First-principles data

| crystal | space group | system | functional | result | experimental value |
|---|---|---|---|---|---|
| Hf2V3Rh | R-3m | - | DFT-r2SCAN | lightness in the CIE L*a*b* color space 84; CIELAB a* (+ red, − green) -1; yellowness (b*) 7; chroma C* 7 | - |
| TaMn2Fe6 | Cmc21, No. 36 | - | DFT-r2SCAN | shear modulus 87 GPa; tensile modulus 218 GPa | - |
| YRu3B2 | P6/mmm | (0001) surface, ending in half a plane of YB2 over 3 Ru | DFT-r2SCAN | surface energy γ 2.70 J m⁻² | - |
| Ac3Al2CrO9 | P-3m1 | - | r2SCAN+U | convex hull distance ΔE_hull 0.0 meV atom⁻¹; crystallographic density D_x 8.77 g/cm3; E_form (SOC) -3.518 eV per atom | - |
| NiCoSe4 | C2/m | - | r2SCAN+rVV10 | Im ε_inter at ħω = 0.5 eV 30; Im ε_inter at ħω = 0.75 eV 31; Im ε_inter at ħω = 1 eV 27; Im ε_inter at ħω = 1.25 eV 28; Im ε_inter at ħω = 1.5 eV 25; Im ε_inter at ħω = 2 eV 19 | - |
| MnP-type MoAs | - | - | r2SCAN+rVV10 | mean atomic volume 16.2 A^3/atom | - |
| MoPdSe4 | P21/c, No. 14 | - | SevenNet-l3i5 (machine-learned potential) | E_form -0.26 eV per atom | - |
| NaPdF3 | P-1, No. 2 | - | DFT-r2SCAN | bulk modulus B 51 GPa | - |
| trigonal SrMg2Sb2(10-11) on a hexagonal BeO(11-20) substrate | - | - | r2SCAN+rVV10 | ideal work of separation (W_sep) 0.35 J m⁻²; minimum distance across the interface d_min 2.21 Å; interface dipole (ID) 0.50 eV | - |
| LiTl3U3S8 | R-3m, No. 166 | - | r2SCAN+rVV10 | m_e* 4.40 mₑ | - |
| Cu2HgSiTe4 | Pmn21, No. 31 | - | DFT-r2SCAN | crystallographic density D_x 6.416 g/cm3; mean nearest-neighbor separation 2.586 Å; lattice constant a 8.643 Å; unit-cell parameter b 7.343 Å; lattice parameter c 7.064 Å; mean distance d_avg of the 4 nearest atoms from the Te site 2.638 Å | Cu2HgSiTe4 (stannite, I-42m): density = 6.551 g/cm³ (300 K, X-ray) |
| NaNdS2 | R-3m, No. 166 | - | DFT-r2SCAN | conduction-band density-of-states effective mass 1.3 mₑ; N_C (300 K) 3.9e+19 cm^-3; energy offset of the second conduction band from the first 2.56 eV; hole effective mass m_h* 1.4 mₑ; valence band DOS mass 4.3 mₑ; N_v at 300 K 2.2e+20 cm^-3 | - |
| Ti3Si5C8 | P3m1, No. 156 | in the unit cell of Zr3Si5C8 | DFT-HSE06 | calculated bandgap energy 1.60 eV | - |
| stannite Cu2HgGeS4 | I-42m | Cu vacancy, in the growth that favours it most | r2SCAN with HSE06 band edges | energy of defect formation with the Fermi level at the gap centre 0.27 eV | - |
| rhombohedral NdOF(0001) | - | - | r2SCAN+rVV10 | surface energy γ 0.65 J m⁻² | - |
| CoIrSi | P4/nmm, No. 129 | - | DFT-r2SCAN | optical absorption per unit volume of a small spherical particle in water between 400 and 700 nm 11 μm²/μm³; optical absorption per unit volume of a small spherical particle in water between 700 and 1350 nm 3.7 μm²/μm³ | - |